Calculated properties

Task: estimate the DFT-r2SCAN result for rock salt AgCl.
Answer: cell volume V 170.1 Å³ and number of formula units Z 4

Q: What does DFT-r2SCAN give for Rh₃AuGa₂ (space group P4/mmm, #123)?
A: The cell volume V (Z = 1) is 85.68 Å³.

Task: estimate the DFT-HSE06 result for Sc₂HfO (space group Cmmm, #65).
Answer: cell volume V 139.3 Å³ and number of formula units Z 2

Q: What does PBE+U give for Cr₂V₄O₁₁ (space group C2/m, #12)?
A: The cell volume V (34 atoms) is 396.8 Å³ and the volume per atom is 11.67 Å³.